At the DFT-r2SCAN level, Sc4Sb3Se (space group Pmm2) shows a distance to the convex hull of 23 meV/atom, an E_coh of 4.57 eV atom⁻¹, a total density of states (TDOS) at EF of 0.39 per eV per atom, a γ_band of 7.28 mJ/(mol K²), a theoretical density of 5.23 g cm⁻³ and a heat of formation with spin-orbit effects included of -1.285 eV atom⁻¹.

According to DFT-r2SCAN, Y2RhSn (space group P4/mmm) has a distance to the convex hull of 107 meV/atom, an E_coh of 5.03 eV atom⁻¹, a total density of states (TDOS) at EF of 0.54 per eV per atom, a γ_band of 5.08 mJ/(mol K²), a theoretical density of 7.11 g cm⁻³ and a heat of formation with spin-orbit effects included of -0.789 eV atom⁻¹.